First-principles data

compound; space group; theory; result
BaAg₂RuF₈; P2/m; r2SCAN and HSE06; highest longitudinal-optic (LO) polar mode frequency 637 cm-1
Zr₂Mn₂Sn; Cmmm; r2SCAN; "Sn 5p orbital occupancy per atom 3.0; occupied Sn 5p band centre relative to EF -3.15 eV"